When TaReO6 (P4, tetragonal) is calculated with r²SCAN, the calculated energy gap is 1.27 eV.